yttrium titanium nitride Y2TiN2 [P21/m]
functional: DFT (r2SCAN)
unit cell volume (10 atoms): 161.7 Å³